First-principles data

BiCuOS (P4/nmm, No. 129) / DFT (r2SCAN) / vibrational Helmholtz energy A_vib at 50 K 34 meV per atom / vibrational Helmholtz energy A_vib at 100 K 29 meV per atom / vibrational Helmholtz energy A_vib at 200 K 8 meV per atom / vibrational Helmholtz energy A_vib at 298 K -23 meV per atom / vibrational Helmholtz energy A_vib at 600 K -160 meV per atom / vibrational Helmholtz energy A_vib at 1000 K -400 meV per atom
Ni3GaSn5 (C2/m, No. 12) / DFT (r2SCAN) / plasma frequency 4.22 eV / Fermi-surface rms average of vF 7.38 ×10⁵ m/s / interconnect figure of merit ρλ 21.8 ×10⁻¹⁶ Ω m² / lowest Drude plasma frequency 3.71 eV / maximum plasma frequency 4.87 eV / electrical resistivity times electron mean free path (ρ·λ) for transport along the best axis 17.0 ×10⁻¹⁶ Ω m²
melt-quenched amorphous Se0.65Sb0.21Te0.14 / r²SCAN+rVV10 / dens. 5.083 g/cm3 / Young's modulus E 17.495 GPa / mean bond distance 2.596 Å / formation energy relative to the pure elements -0.044 eV per atom
Cu3ZnMn4O12 (Im-3) / r²SCAN+U / effective density of states at the valence band edge at 300 K 4.3e+19 per cm³ / valence-band separation Ev1 − Ev2 within the VBM spin channel 0.00 eV / magnitude of the VBM offset between spin channels 0.59 eV
Tb3Pd7P4 (C2/m, No. 12) / DFT (r2SCAN) / average net Bader charge per Tb atom 1.69 e / average net Bader charge per Pd atom -0.33 e / average net Bader charge per P atom -0.69 e
RaLa2Cr2TiO9 (Cmmm, No. 65) / DFT (r2SCAN) / antiferromagnetic ordering temperature 173 K / magnetic ordering temperature in the mean-field approximation 327 K / ΘCW -377 K / energy span of the magnon dispersion 59 meV / spin-wave velocity vsw (maximum) 26 km/s / lowest spin-wave speed c_min 12 km/s
Cr4V2O9 (P-3c1, No. 165) / r²SCAN+U / energy above the convex hull 8 meV per atom / crystallographic density Dx 5.09 g/cm3
AlB2-type BaGa2 (P6/mmm, No. 191), (0001) slab, a half-occupied layer of Ba termination above 2 Ga / DFT (r2SCAN) / surface energy 0.8 J m-2
Sr3La3MgTe8 (R-3m) / r²SCAN+rVV10 / elastic shear modulus 21.8 GPa / elastic modulus 55.5 GPa / Poisson ratio (ν) 0.27 / crystallographic density Dx 5.20 g/cm3 / K 40.7 GPa / universal anisotropy index A^U 1.7
Ca2Ir3Ga5 (Ibam) / DFT (r2SCAN) / interband part of Im ε(ω) at a photon energy of 3 eV 9.8 / interband part of Im ε(ω) at a photon energy of 5 eV 9.4
Ag2HgSnTe2S2 (C2, No. 5) / r²SCAN with spin–orbit coupling (remark: The undoped crystal's own electrons and holes change the coefficient by 10 μV/K or more up to 10¹⁸ per cm³ at 300 K, up to 10¹⁹ at 600 K and up to 10²⁰ at 900 K, and the second set's often at heavier doping and lower temperature too. Those values, of which some even have their sign reversed, hang on the gap, and on giving electrons and holes the same relaxation time. r2SCAN usually makes a gap too narrow. HSE06 gives these bands a gap of 0.58 eV) / 300 K conductivity-to-relaxation-time ratio (undoped) 0.036 ×10¹⁸ per Ω m s / 600 K conductivity-to-relaxation-time ratio (undoped) 0.51 ×10¹⁸ per Ω m s / 900 K conductivity-to-relaxation-time ratio (undoped) 1.6 ×10¹⁸ per Ω m s
HfAu2 (I4/mmm, No. 139), (101) slab, Au termination above Hf / DFT (r2SCAN) / work function 4.9 eV
Nb2VRu3 (Pmma, No. 51) / DFT (r2SCAN) / average net Bader charge per Nb atom 1.09 e / average net Bader charge per V atom 1.14 e / average net Bader charge per Ru atom -1.10 e
SrCuScSe2S (Cmcm), Cu vacancy, in the growth that favours it most / r²SCAN with HSE06 band edges / ΔHf (EF = E_VBM + Eg/2) -0.10 eV
ScTi3Rh4 (P4/mmm, No. 123) / DFT (r2SCAN) / formation energy -0.8 eV per atom
AcRuO3 (Pnma, No. 62), neutral oxygen-site vacancy (V_{O}) / DFT (r2SCAN) / change in net spin moment caused by a single vacancy 0.00 μB